Formula	Symmetry	Method	Result
V3MoSiB4	Pmmn	DFT-PBE	unit cell volume (Z = 2) 175.3 Å³
Ga2AlNAs2	I-4m2	DFT-PBEsol	unit cell volume 220.9 Å³; number of formula units Z 2; volume per atom 18.41 Å³
Cs4RbCuO2Se	P4/mmm	MACE-MPA-0 (machine-learned potential)	unit cell volume (Z = 1) 324.5 Å³; volume per atom 36.06 Å³
SiGe3	P-4m2	GFN1-xTB (tight binding)	unit cell volume 94.88 Å³; number of formula units Z 1
In2Ga2Al2Sb5As	Pm	PET-OMat-S+D3(BJ) (machine-learned potential)	unit cell volume (Z = 1) 357.9 Å³
L12 zirconium trialuminide	-	PET-OMat-S (machine-learned potential)	unit cell volume 69.37 Å³; number of formula units Z 1
chalcocyanite (cupric sulfate)	-	DFT (r2SCAN)	unit cell volume 272.6 Å³; number of atoms in the cell 24
Fe2O3	R-3c	rigid-ion Morse (force field)	unit cell volume (hexagonal axes, 30 atoms) 285.1 Å³; volume per atom 9.504 Å³
YNbN2	R-3m	DFT (r2SCAN)	unit cell volume (hexagonal axes) 147.2 Å³; number of formula units Z 3
DyPtAl	Pnma	DFT (r2SCAN)	unit cell volume (Z = 4) 233.4 Å³; volume per atom 19.45 Å³
Cu3Mo13	Amm2	MACE-MPA-0 (machine-learned potential)	unit cell volume 485.8 Å³; number of atoms in the cell 32; volume per atom 15.18 Å³
PaNi	Cmcm	DFT (r2SCAN)	unit cell volume (Z = 4) 146.1 Å³; volume per atom 18.26 Å³